monoclinic Ca$_3$IrC$_4$ (space group C2/m, #12); r2SCAN meta-GGA; N(E$_F$) 0.24 per eV per atom
cubic Ta$_3$Re$_3$O (space group Fd$\bar{3}$m, #227); r2SCAN meta-GGA; rigidity modulus 83 GPa; elastic modulus (E) 228 GPa
orthorhombic LaAl$_2$N$_3$ (space group Cmc2$_1$, #36); r2SCAN meta-GGA; optical dielectric constant 5.68; frequency of the lowest-lying optic mode at the zone centre 102 cm-1; wavenumber of the highest vibrational mode at the Brillouin zone center with TO–LO splitting 821 cm-1; mean polar phonon frequency 178 cm-1
monoclinic SrGeV$_2$O$_8$ (space group C2/c, #15); r2SCAN meta-GGA; C11 97.7 GPa; C12 57.2 GPa; C13 30.9 GPa; C22 199 GPa; C23 58.5 GPa; C33 120 GPa
Hf2GeTe2 (space group Pnma); r²SCAN+D4; E$_{form}$ -0.6 eV per atom
monoclinic K$_2$Be$_2$Si$_3$O$_9$ (space group P2$_1$/c, #14); r2SCAN meta-GGA; C44 62.4 GPa; C55 45.7 GPa; C66 51.3 GPa; C15 -19.2 GPa; C25 1.0 GPa; C35 -6.2 GPa
rock-salt indium mononitride; DFT (PBEsol); calculated energy gap between occupied and unoccupied states 0.000 eV
orthorhombic IrGaS (space group Pmn2$_1$, #31); GAM; calculated bandgap energy 1.0 eV